First-principles data

| compound | symmetry | method | result |
|---|---|---|---|
| TiFe4Ni15 | P4/mmm, no. 123 | r²SCAN | ⟨V_Bader⟩(Ti) 8.8 Å^3; ⟨V_Bader⟩(Fe) 10.1 Å^3; ⟨V_Bader⟩(Ni) 11.3 Å^3 |
| Ti2MoIn | P4/mmm, no. 123 | r²SCAN | ⟨V_Bader⟩(Ti) 11.6 Å^3; ⟨V_Bader⟩(Mo) 22.1 Å^3; ⟨V_Bader⟩(In) 24.3 Å^3 |
| Pt5B2 | C2/c, no. 15 | r²SCAN | ⟨V_Bader⟩(Pt) 15.8 Å^3; ⟨V_Bader⟩(B) 5.8 Å^3 |
| CoIrGaAl | P4mm, no. 99 | r²SCAN | ⟨V_Bader⟩(Co) 14.4 Å^3; ⟨V_Bader⟩(Ir) 20.6 Å^3; ⟨V_Bader⟩(Ga) 10.8 Å^3; ⟨V_Bader⟩(Al) 4.6 Å^3 |
| MnAl2I2Cl6 | C2/m | r2SCAN+U+rVV10 | ⟨V_Bader⟩(Mn) 12.3 Å^3; ⟨V_Bader⟩(Al) 5.0 Å^3; ⟨V_Bader⟩(I) 49.4 Å^3; ⟨V_Bader⟩(Cl) 34.2 Å^3 |
| Ti4TaRh5 | P4/mmm, no. 123 | r²SCAN | ⟨V_Bader⟩(Ti) 9.5 Å^3; ⟨V_Bader⟩(Ta) 14.7 Å^3; ⟨V_Bader⟩(Rh) 19.3 Å^3 |
| Y3PdCu2 | P4/mmm, no. 123 | r²SCAN | ⟨V_Bader⟩(Y) 16.3 Å^3; ⟨V_Bader⟩(Pd) 27.5 Å^3; ⟨V_Bader⟩(Cu) 24.8 Å^3 |
| rubidium uranate | I4/mmm, no. 139 | r²SCAN | ⟨V_Bader⟩(Rb) 26.0 Å^3; ⟨V_Bader⟩(U) 14.2 Å^3; ⟨V_Bader⟩(O) 16.3 Å^3 |
| Sb2SeS2 | C2/m, no. 12 | r2SCAN+rVV10 | ⟨V_Bader⟩(Sb) 22.9 Å^3; ⟨V_Bader⟩(Se) 27.2 Å^3; ⟨V_Bader⟩(S) 29.7 Å^3 |
| PtAu2F6 | P2_1/c, no. 14 | r2SCAN+rVV10 | ⟨V_Bader⟩(Pt) 12.2 Å^3; ⟨V_Bader⟩(Au) 20.8 Å^3; ⟨V_Bader⟩(F) 12.3 Å^3 |
| Hf6MoSb2 | P-62m | r²SCAN | ⟨V_Bader⟩(Hf) 17.7 Å^3; ⟨V_Bader⟩(Mo) 26.0 Å^3; ⟨V_Bader⟩(Sb) 29.9 Å^3 |
| Zn2GeSe4 | I-4, no. 82 | r²SCAN | ⟨V_Bader⟩(Zn) 14.8 Å^3; ⟨V_Bader⟩(Ge) 15.9 Å^3; ⟨V_Bader⟩(Se) 30.4 Å^3 |